First-principles data

Task: estimate the r²SCAN result for Hf3Cu2Zn7 in R-3m.
Answer: energy above hull 28 meV/atom, cohesive energy 3.32 eV/atom, states at Fermi level 0.47 per eV per atom, unenhanced Sommerfeld coefficient 13.3 mJ/(mol K²), density 10.2 g/cm³ and formation energy with spin-orbit coupling -0.225 eV/atom

Q: What does r²SCAN give for Ca₅Pd₂Ag₂ in Cmce?
A: The energy above hull is 46 meV/atom, the cohesive energy is 3.14 eV/atom, the states at Fermi level is 0.54 per eV per atom, the unenhanced Sommerfeld coefficient is 11.52 mJ/(mol K²) and the density is 4.42 g/cm³.

Q: What does r2SCAN+rVV10 give for KPaS₂ in R-3m?
A: The energy above hull is 70 meV/atom, the cohesive energy is 5.21 eV/atom, the states at Fermi level is 0.52 per eV per atom, the unenhanced Sommerfeld coefficient is 4.92 mJ/(mol K²) and the density is 5.40 g/cm³.

Task: estimate the r²SCAN result for LuPdZn in P-62m.
Answer: energy above hull 15 meV/atom, cohesive energy 4.05 eV/atom, states at Fermi level 0.66 per eV per atom, unenhanced Sommerfeld coefficient 4.68 mJ/(mol K²) and density 10.35 g/cm³

Task: estimate the r²SCAN result for Ca₄Au₃In in Pmm2.
Answer: energy above hull 41 meV/atom, cohesive energy 3.37 eV/atom, states at Fermi level 0.59 per eV per atom, unenhanced Sommerfeld coefficient 11.20 mJ/(mol K²), density 6.80 g/cm³ and formation energy with spin-orbit coupling -0.754 eV/atom

Q: What does r2SCAN+rVV10 give for Au₂InTe₃ in Cc?
A: The energy above hull is 71 meV/atom, the cohesive energy is 3.11 eV/atom, the states at Fermi level is 0.38 per eV per atom, the unenhanced Sommerfeld coefficient is 5.34 mJ/(mol K²), the density is 7.83 g/cm³ and the formation energy with spin-orbit coupling is -0.138 eV/atom.

Q: What does r²SCAN give for HfPt5Si in P4/mmm?
A: The energy above hull is 0.0 meV/atom, the cohesive energy is 6.67 eV/atom, the states at Fermi level is 0.15 per eV per atom, the unenhanced Sommerfeld coefficient is 2.38 mJ/(mol K²), the density is 17.75 g/cm³ and the formation energy with spin-orbit coupling is -0.997 eV/atom.

Q: What does r²SCAN give for SrCo₄B₄ in P4₂/n?
A: The energy above hull is 38 meV/atom, the cohesive energy is 5.30 eV/atom, the states at Fermi level is 0.32 per eV per atom, the unenhanced Sommerfeld coefficient is 6.84 mJ/(mol K²) and the density is 6.45 g/cm³.

Task: estimate the r²SCAN result for La₆Ag₅Au in Cmmm.
Answer: energy above hull 15 meV/atom, cohesive energy 3.81 eV/atom, states at Fermi level 0.80 per eV per atom, unenhanced Sommerfeld coefficient 22.6 mJ/(mol K²), density 7.87 g/cm³ and formation energy with spin-orbit coupling -0.365 eV/atom

Q: What does r²SCAN give for Y₂Ni₁₇ in R-3m?
A: The energy above hull is 16 meV/atom, the cohesive energy is 4.77 eV/atom, the states at Fermi level is 1.04 per eV per atom, the unenhanced Sommerfeld coefficient is 46.4 mJ/(mol K²) and the density is 8.38 g/cm³.
As measured, Y2Ni17 (P63/mmc) has a density of 8.126 g/cm³ (from lattice constants).

Task: estimate the r²SCAN result for Mg₁₄SnSb in P-6m2.
Answer: energy above hull 74 meV/atom, cohesive energy 1.92 eV/atom, states at Fermi level 0.38 per eV per atom, unenhanced Sommerfeld coefficient 14.6 mJ/(mol K²), density 2.67 g/cm³ and formation energy with spin-orbit coupling -0.055 eV/atom

Q: What does r²SCAN give for CrIrBe₄ in F-43m?
A: The energy above hull is 0.0 meV/atom, the cohesive energy is 4.77 eV/atom, the states at Fermi level is 0.16 per eV per atom, the unenhanced Sommerfeld coefficient is 2.28 mJ/(mol K²), the density is 8.14 g/cm³ and the formation energy with spin-orbit coupling is -0.464 eV/atom.

Task: estimate the r²SCAN result for TiRhGe in Pnma.
Answer: energy above hull 13 meV/atom, cohesive energy 5.49 eV/atom, states at Fermi level 0.79 per eV per atom, unenhanced Sommerfeld coefficient 5.58 mJ/(mol K²) and density 8.20 g/cm³

Task: estimate the r²SCAN result for SrZn₁₁Al in C2/m.
Answer: energy above hull 76 meV/atom, cohesive energy 1.80 eV/atom, states at Fermi level 0.21 per eV per atom, unenhanced Sommerfeld coefficient 6.4 mJ/(mol K²) and density 6.65 g/cm³

Q: What does r²SCAN give for Sr₂HfTaO₆ in Fm-3m?
A: The energy above hull is 75 meV/atom, the cohesive energy is 6.84 eV/atom, the states at Fermi level is 0.20 per eV per atom, the unenhanced Sommerfeld coefficient is 4.8 mJ/(mol K²), the density is 7.75 g/cm³ and the formation energy with spin-orbit coupling is -3.347 eV/atom.

Task: estimate the r²SCAN result for Sc₂ON in C2/c.
Answer: energy above hull 0.0 meV/atom, cohesive energy 6.69 eV/atom, states at Fermi level 0.25 per eV per atom, unenhanced Sommerfeld coefficient 2.36 mJ/(mol K²) and density 4.46 g/cm³

Task: estimate the r2SCAN+rVV10 result for CaLaN in P4/nmm.
Answer: energy above hull 57 meV/atom, cohesive energy 4.75 eV/atom, states at Fermi level 0.44 per eV per atom, unenhanced Sommerfeld coefficient 3.09 mJ/(mol K²) and density 4.34 g/cm³

Q: What does r²SCAN give for LaYFe₄ in F-43m?
A: The energy above hull is 150 meV/atom, the cohesive energy is 4.32 eV/atom, the states at Fermi level is 0.79 per eV per atom, the unenhanced Sommerfeld coefficient is 11.22 mJ/(mol K²) and the density is 7.27 g/cm³.

Task: estimate the r²SCAN result for CuNi₃Se₈ in C2/m.
Answer: energy above hull 38 meV/atom, cohesive energy 3.41 eV/atom, states at Fermi level 0.43 per eV per atom, unenhanced Sommerfeld coefficient 12.2 mJ/(mol K²) and density 6.44 g/cm³

Q: What does r²SCAN give for CaY2 in P-3m1?
A: The energy above hull is 74 meV/atom, the cohesive energy is 3.37 eV/atom, the states at Fermi level is 0.60 per eV per atom, the unenhanced Sommerfeld coefficient is 4.26 mJ/(mol K²) and the density is 3.34 g/cm³.

Q: What does r²SCAN give for Ca2Au3Al in Fmmm?
A: The energy above hull is 60 meV/atom, the cohesive energy is 3.73 eV/atom, the states at Fermi level is 0.54 per eV per atom, the unenhanced Sommerfeld coefficient is 7.68 mJ/(mol K²), the density is 8.65 g/cm³ and the formation energy with spin-orbit coupling is -0.735 eV/atom.

Task: estimate the r²SCAN result for Na₂Cu₂F₇ in Imma.
Answer: energy above hull 0.0 meV/atom, cohesive energy 3.72 eV/atom, states at Fermi level 0.12 per eV per atom, unenhanced Sommerfeld coefficient 3.2 mJ/(mol K²) and density 3.83 g/cm³

Q: What does r²SCAN give for NbMnSb in F-43m?
A: The energy above hull is 121 meV/atom, the cohesive energy is 4.22 eV/atom, the states at Fermi level is 0.34 per eV per atom, the unenhanced Sommerfeld coefficient is 2.40 mJ/(mol K²), the density is 7.96 g/cm³ and the formation energy with spin-orbit coupling is -0.147 eV/atom.

Q: What does r²SCAN give for CaSc₂Rh₃ in P4/mmm?
A: The energy above hull is 3 meV/atom, the cohesive energy is 5.26 eV/atom, the states at Fermi level is 0.32 per eV per atom, the unenhanced Sommerfeld coefficient is 4.50 mJ/(mol K²) and the density is 6.92 g/cm³.

Task: estimate the r²SCAN result for Y₂AuSn₃ in Fmmm.
Answer: energy above hull 253 meV/atom, cohesive energy 4.12 eV/atom, states at Fermi level 0.42 per eV per atom, unenhanced Sommerfeld coefficient 5.94 mJ/(mol K²), density 7.88 g/cm³ and formation energy with spin-orbit coupling -0.555 eV/atom

Q: What does r²SCAN give for Sc3ZrAs4 in Cmmm?
A: The energy above hull is 1 meV/atom, the cohesive energy is 5.19 eV/atom, the states at Fermi level is 0.23 per eV per atom, the unenhanced Sommerfeld coefficient is 4.40 mJ/(mol K²) and the density is 5.35 g/cm³.

Q: What does r²SCAN give for Hf3Ga5 in Cmcm?
A: The energy above hull is 16 meV/atom, the cohesive energy is 4.68 eV/atom, the states at Fermi level is 0.34 per eV per atom, the unenhanced Sommerfeld coefficient is 6.32 mJ/(mol K²), the density is 10.67 g/cm³ and the formation energy with spin-orbit coupling is -0.522 eV/atom.

Q: What does r2SCAN+U give for CuMg₁₄MnO₁₆ in P4/mmm?
A: The energy above hull is 38 meV/atom, the states at Fermi level is 0.06 per eV per atom, the unenhanced Sommerfeld coefficient is 4.8 mJ/(mol K²) and the density is 3.94 g/cm³.

Q: What does r²SCAN give for ZrGa in Cmcm?
A: The energy above hull is 0.0 meV/atom, the cohesive energy is 4.99 eV/atom, the states at Fermi level is 0.54 per eV per atom, the unenhanced Sommerfeld coefficient is 2.54 mJ/(mol K²) and the density is 6.95 g/cm³.

Q: What does r²SCAN give for Ti₈Cu₃Zn in P4/mmm?
A: The energy above hull is 1 meV/atom, the cohesive energy is 4.35 eV/atom, the states at Fermi level is 0.51 per eV per atom, the unenhanced Sommerfeld coefficient is 14.5 mJ/(mol K²) and the density is 5.73 g/cm³.

Q: What does r2SCAN+rVV10 give for InHf₄Te₈ in R-3m?
A: The energy above hull is 45 meV/atom, the cohesive energy is 4.66 eV/atom, the states at Fermi level is 0.34 per eV per atom, the unenhanced Sommerfeld coefficient is 10.4 mJ/(mol K²), the density is 7.18 g/cm³ and the formation energy with spin-orbit coupling is -0.853 eV/atom.

Task: estimate the r²SCAN result for MgHf₃Ir₄ in R-3m.
Answer: energy above hull 55 meV/atom, cohesive energy 7.09 eV/atom, states at Fermi level 0.66 per eV per atom, unenhanced Sommerfeld coefficient 12.32 mJ/(mol K²), density 16.27 g/cm³ and formation energy with spin-orbit coupling -0.918 eV/atom